Computed values

According to r2SCANh, NaLiMgS2 (space group P3m1) has a volume of the conventional unit cell (Z = 1) of 97.05 Å³.